When tetragonal MnGe2O6 (P42/mnm) is calculated with DFT-HSE06, the cell volume (18 atoms) is 166.1 Å³. When Zr3CN (R3c) is calculated with DFT-PBE, the cell volume (hexagonal axes, Z = 6) is 450.0 Å³. We ran DFT-PBEsol on rhombohedral IrRu3S8 (R-3) and found that its cell volume (hexagonal axes, 36 atoms) is 524.9 Å³. We ran r2SCAN+D3 on EuCl2·2H2O (C2/m) and found that its cell volume is 290.9 Å³, its number of formula units Z is 2 and its volume per atom is 16.16 Å³. We ran MACE-MPA-0 (machine-learned potential) on Hf2TiCrN4 (Cmmm) and found that its cell volume is 169.1 Å³, its number of formula units Z is 2 and its volume per atom is 10.57 Å³. We ran DFT-r2SCAN on Ca4TiRuO8 (Cmmm) and found that its cell volume (Z = 2) is 352.3 Å³. We ran PET-OMat-S+D3(BJ) (machine-learned potential) on TlCl3 (C2/m) and found that its cell volume is 454.1 Å³ and its number of atoms in the cell is 16. When tetragonal V2B (P42/mnm) is calculated with DFT-r2SCAN, the cell volume (Z = 2) is 71.70 Å³. We ran r2SCAN+rVV10 on tetragonal Sr4As2O (I4/mmm) and found that its cell volume is 379.4 Å³ and its number of formula units Z is 2. When tetragonal CuBaTe2 (P4/nmm) is calculated with DFT-r2SCAN, the cell volume (8 atoms) is 248.6 Å³. We ran DFT-r2SCAN on monoclinic RbYS2O8 (P2/c) and found that its cell volume (Z = 2) is 347.0 Å³. When Hf2(CN2)N2 (P-3m1) is calculated with r2SCAN+rVV10, the cell volume is 85.26 Å³ and the number of atoms in the cell is 7.